Computed values

HSE06+D3 predicts that triclinic Sc15In16HfS48 (#1) has a cell volume V (80 atoms) of 1787 Å³.